Calculated properties

Ti4VC4 [I4/m] was studied in r2SCAN, where its volume per atom equals 11.0 Å³/atom. monoclinic Ga2ZnMg3Au2Ca2 [C2] was studied in PET-MAD-S 1.6 (machine-learned potential), where its volume per atom equals 21.0 Å³/atom. Within r2SCAN, hexagonal SnCoHf [P-62m] is found to have a rigidity modulus of 80.1 GPa, an E of 204 GPa, a lateral contraction ratio ν of 0.27, a mass density of 11.4 g/cm³, a bulk modulus B of 149 GPa and a universal elastic anisotropy (A_U) of 0.83. La8RuAg2C [P-1] was studied in r2SCAN, where its calculated band gap equals 0.00 eV.